r²SCAN predicts that trigonal SmDyCF2 (P3m1) has a unit cell volume of 76.25 Å³ and a number of formula units Z of 1. r²SCAN+rVV10 predicts that trigonal CaMg2SbAs (P3m1) has a conventional cell volume of 127.8 Å³ and a number of formula units Z of 1. r²SCAN+rVV10 gives rhombohedral RbSn2Sb2 (R-3m) a unit cell volume (hexagonal axes, 15 atoms) of 516.6 Å³. r²SCAN predicts that CaCr2Te4 (Imma) has a unit cell volume (28 atoms) of 799.7 Å³.